Computed values

- Y5RhSe4 (space group I4/mmm): r2SCAN CIE L* 55, a* coordinate in CIELAB color space 19, b* coordinate in CIELAB colour space -11, chroma in the CIE L*a*b* colour space 22
- Sc3Rh4Al (space group R-3m): r2SCAN CIE L* 73, a* coordinate in CIELAB color space 5, b* coordinate in CIELAB colour space 13, chroma in the CIE L*a*b* colour space 14
- ScTeSe (space group Cmcm, #63): r²SCAN+rVV10 CIE L* 67, a* coordinate in CIELAB color space -4, b* coordinate in CIELAB colour space 3, chroma in the CIE L*a*b* colour space 5
- Sc2NiPt2 (space group Immm, #71): r2SCAN CIE L* 78, a* coordinate in CIELAB color space 2, b* coordinate in CIELAB colour space 6, chroma in the CIE L*a*b* colour space 6
- Ho2Pd2Pb (space group P4/mbm, #127): r2SCAN CIE L* 77, a* coordinate in CIELAB color space 2, b* coordinate in CIELAB colour space -1, chroma in the CIE L*a*b* colour space 2
- Ca3Cu2Si3 (space group Cmcm): r2SCAN CIE L* 76, a* coordinate in CIELAB color space -2, b* coordinate in CIELAB colour space 6, chroma in the CIE L*a*b* colour space 6
- HfZr2AuN (space group P4/mmm, #123): r2SCAN CIE L* 78, a* coordinate in CIELAB color space 0.00, b* coordinate in CIELAB colour space -3, chroma in the CIE L*a*b* colour space 3
- Sc5NbRu6 (space group Immm, #71): r2SCAN CIE L* 75, a* coordinate in CIELAB color space 0.00, b* coordinate in CIELAB colour space 1, chroma in the CIE L*a*b* colour space 1
- HfIrPtZn (space group F-43m, #216): r2SCAN CIE L* 71, a* coordinate in CIELAB color space 11, b* coordinate in CIELAB colour space 7, chroma in the CIE L*a*b* colour space 13
- RhInSn (space group I4/mmm, #139): r2SCAN CIE L* 74, a* coordinate in CIELAB color space 1, b* coordinate in CIELAB colour space 3, chroma in the CIE L*a*b* colour space 3
- HgSe (space group P42/mnm): r²SCAN+rVV10 CIE L* 61, a* coordinate in CIELAB color space -2, b* coordinate in CIELAB colour space -1, chroma in the CIE L*a*b* colour space 2
- Zr2AsSe6 (space group C2/m): r²SCAN+rVV10 CIE L* 64, a* coordinate in CIELAB color space 1, b* coordinate in CIELAB colour space 0.00, chroma in the CIE L*a*b* colour space 1
- CaNi4Sn12 (space group Im-3, #204): r2SCAN CIE L* 85, a* coordinate in CIELAB color space -1, b* coordinate in CIELAB colour space 0.00, chroma in the CIE L*a*b* colour space 1
- RhIrCuSi (space group F-43m, #216): r2SCAN CIE L* 78, a* coordinate in CIELAB color space 1, b* coordinate in CIELAB colour space 6, chroma in the CIE L*a*b* colour space 6
- Zr6BP2 (space group P-62m, #189): r2SCAN CIE L* 81, a* coordinate in CIELAB color space -7, b* coordinate in CIELAB colour space 16, chroma in the CIE L*a*b* colour space 17